First-principles data

Q: What does r²SCAN give for Zr2TiAl (Fm-3m, #225)?
A: The Zr 4d electron count per atom (filled states) is 3.1, the barycentre of the filled part of the Zr 4d band referenced to the Fermi energy is -1.49 eV, the Ti 3d electron count per atom (filled states) is 2.8, the barycentre of the filled part of the Ti 3d band referenced to the Fermi energy is -1.05 eV, the Al 3p electron count per atom (filled states) is 2.5 and the barycentre of the filled part of the Al 3p band referenced to the Fermi energy is -2.16 eV.

Task: estimate the r²SCAN result for ScGaS2 (P63/mmc, #194).
Answer: Sc 3d electron count per atom (filled states) 1.6, Ga 4s electron count per atom (filled states) 1.8, occupied Ga 4s band centre relative to the VBM -4.46 eV, Ga 4p electron count per atom (filled states) 1.0, S 3p electron count per atom (filled states) 4.7 and occupied S 3p band centre relative to the VBM -3.72 eV

Q: What does r²SCAN give for ScTi5Zn6 (C2/m, #12)?
A: The Sc 3d electron count per atom (filled states) is 2.3, the barycentre of the filled part of the Sc 3d band referenced to the Fermi energy is -1.74 eV, the Ti 3d electron count per atom (filled states) is 3.2, the barycentre of the filled part of the Ti 3d band referenced to the Fermi energy is -1.45 eV, the Zn 3d electron count per atom (filled states) is 9.9 and the barycentre of the filled part of the Zn 3d band referenced to the Fermi energy is -7.33 eV.

Task: estimate the r²SCAN result for ZnIrTaO6 (P42nm, #102).
Answer: O 2p electron count per atom (filled states) 4.9 and occupied O 2p band centre relative to the VBM -3.94 eV

Task: estimate the r2SCAN+U result for NaCo3(HPO4)2(PO4) (C2/c).
Answer: O 2p electron count per atom (filled states) 5.1 and occupied O 2p band centre relative to the VBM -3.79 eV

Task: estimate the r²SCAN result for La3ZnGe2 (Pnma).
Answer: Ge 4s electron count per atom (filled states) 1.4, barycentre of the filled part of the Ge 4s band referenced to the Fermi energy -8.12 eV, Ge 4p electron count per atom (filled states) 3.2 and barycentre of the filled part of the Ge 4p band referenced to the Fermi energy -1.80 eV

Task: estimate the r²SCAN result for YScRuPt (P4mm, #99).
Answer: Pt 5d electron count per atom (filled states) 9.0 and barycentre of the filled part of the Pt 5d band referenced to the Fermi energy -3.63 eV

Task: estimate the r²SCAN result for Ca3In2Ga (P-3m1).
Answer: In 5s electron count per atom (filled states) 1.6, barycentre of the filled part of the In 5s band referenced to the Fermi energy -5.34 eV, In 5p electron count per atom (filled states) 2.7, barycentre of the filled part of the In 5p band referenced to the Fermi energy -1.62 eV, Ga 4s electron count per atom (filled states) 1.6 and barycentre of the filled part of the Ga 4s band referenced to the Fermi energy -5.77 eV

Task: estimate the r²SCAN result for Ti2ON2 (P1, #1).
Answer: Ti 3d electron count per atom (filled states) 2.1, occupied Ti 3d band centre relative to the VBM -3.27 eV, O 2p electron count per atom (filled states) 4.9, occupied O 2p band centre relative to the VBM -4.01 eV, N 2p electron count per atom (filled states) 4.1 and occupied N 2p band centre relative to the VBM -2.53 eV

Q: What does r²SCAN give for RbYbO2 (R-3m)?
A: The Rb 4p electron count per atom (filled states) is 5.9, the occupied Rb 4p band centre relative to the VBM is -11.10 eV, the Yb 5d electron count per atom (filled states) is 1.2, the occupied Yb 5d band centre relative to the VBM is -2.82 eV, the Yb 4f electron count per atom (filled states) is 13.1 and the occupied Yb 4f band centre relative to the VBM is -1.52 eV.

Q: What does r2SCAN+rVV10 give for C7H5FN2S (P21/c, #14)?
A: The C 2p electron count per atom (filled states) is 2.6, the occupied C 2p band centre relative to the VBM is -5.53 eV, the H 1s electron count per atom (filled states) is 0.6, the occupied H 1s band centre relative to the VBM is -7.13 eV, the N 2p electron count per atom (filled states) is 3.9 and the occupied N 2p band centre relative to the VBM is -5.30 eV.

Q: What does r2SCAN+rVV10 give for C29H32N4O4 (I-4, #82)?
A: The N 2p electron count per atom (filled states) is 4.1 and the occupied N 2p band centre relative to the VBM is -5.61 eV.

Q: What does r²SCAN give for Mg2Pt3CuSi4 (P-4m2)?
A: The Pt 5d electron count per atom (filled states) is 9.0, the barycentre of the filled part of the Pt 5d band referenced to the Fermi energy is -4.79 eV, the Cu 3d electron count per atom (filled states) is 9.7, the barycentre of the filled part of the Cu 3d band referenced to the Fermi energy is -3.73 eV, the Si 3p electron count per atom (filled states) is 3.1 and the barycentre of the filled part of the Si 3p band referenced to the Fermi energy is -4.41 eV.

Task: estimate the r²SCAN result for BaLaRh4 (F-43m).
Answer: Rh 4d electron count per atom (filled states) 8.4 and barycentre of the filled part of the Rh 4d band referenced to the Fermi energy -1.94 eV

Q: What does r²SCAN give for HfTi2Pd4Sb4 (I-42m)?
A: The Sb 5s electron count per atom (filled states) is 1.6, the occupied Sb 5s band centre relative to the VBM is -9.64 eV, the Sb 5p electron count per atom (filled states) is 3.7 and the occupied Sb 5p band centre relative to the VBM is -2.97 eV.

Q: What does r2SCAN+rVV10 give for Ca4PbBiF (Cmcm)?
A: The Pb 6s electron count per atom (filled states) is 1.7, the occupied Pb 6s band centre relative to the VBM is -8.05 eV, the Pb 6p electron count per atom (filled states) is 4.6, the occupied Pb 6p band centre relative to the VBM is -1.09 eV, the Bi 6s electron count per atom (filled states) is 1.8 and the occupied Bi 6s band centre relative to the VBM is -10.71 eV.

Task: estimate the r2SCAN+rVV10 result for TiNiBi (Pmma, #51).
Answer: Ti 3d electron count per atom (filled states) 2.9, barycentre of the filled part of the Ti 3d band referenced to the Fermi energy -2.12 eV, Ni 3d electron count per atom (filled states) 8.8, barycentre of the filled part of the Ni 3d band referenced to the Fermi energy -2.55 eV, Bi 6s electron count per atom (filled states) 1.8 and barycentre of the filled part of the Bi 6s band referenced to the Fermi energy -10.86 eV

Task: estimate the r2SCAN+rVV10 result for Dy(NO3)3 (P21/c, #14).
Answer: Dy 5d electron count per atom (filled states) 1.2, occupied Dy 5d band centre relative to the VBM -4.23 eV, N 2p electron count per atom (filled states) 1.8, occupied N 2p band centre relative to the VBM -7.56 eV, O 2p electron count per atom (filled states) 4.4 and occupied O 2p band centre relative to the VBM -3.01 eV

Q: What does r²SCAN give for MgCrTeO6 (P-31c)?
A: The O 2p electron count per atom (filled states) is 5.0 and the barycentre of the filled part of the O 2p band referenced to the Fermi energy is -3.32 eV.

Q: What does r²SCAN give for Fe3PdPt12 (P4/mmm)?
A: The Fe 3d electron count per atom (filled states) is 6.4, the barycentre of the filled part of the Fe 3d band referenced to the Fermi energy is -4.17 eV, the Pd 4d electron count per atom (filled states) is 9.2, the barycentre of the filled part of the Pd 4d band referenced to the Fermi energy is -2.75 eV, the Pt 5d electron count per atom (filled states) is 9.0 and the barycentre of the filled part of the Pt 5d band referenced to the Fermi energy is -3.60 eV.

Q: What does r²SCAN give for Hf3Zr3CuSb2 (P-62m, #189)?
A: The Sb 5s electron count per atom (filled states) is 1.4, the barycentre of the filled part of the Sb 5s band referenced to the Fermi energy is -10.31 eV, the Sb 5p electron count per atom (filled states) is 3.6 and the barycentre of the filled part of the Sb 5p band referenced to the Fermi energy is -3.67 eV.

Q: What does r²SCAN give for Ac3Mg2VO9 (P-3m1, #164)?
A: The Ac 6d electron count per atom (filled states) is 1.1, the occupied Ac 6d band centre relative to the VBM is -2.84 eV, the Ac 5f electron count per atom (filled states) is 0.4, the occupied Ac 5f band centre relative to the VBM is -2.40 eV, the V 3d electron count per atom (filled states) is 2.8 and the occupied V 3d band centre relative to the VBM is -4.40 eV.

Q: What does r2SCAN+rVV10 give for Na2PuZrTe4 (P2/m)?
A: The Pu 6d electron count per atom (filled states) is 2.2, the Pu 5f electron count per atom (filled states) is 5.5, the barycentre of the filled part of the Pu 5f band referenced to the Fermi energy is -1.00 eV, the Zr 4d electron count per atom (filled states) is 2.8, the barycentre of the filled part of the Zr 4d band referenced to the Fermi energy is -2.82 eV and the Te 5s electron count per atom (filled states) is 1.7.

Q: What does r²SCAN give for FrClO4 (Pnma, #62)?
A: The Cl 3p electron count per atom (filled states) is 1.4, the occupied Cl 3p band centre relative to the VBM is -7.02 eV, the O 2p electron count per atom (filled states) is 4.7 and the occupied O 2p band centre relative to the VBM is -2.48 eV.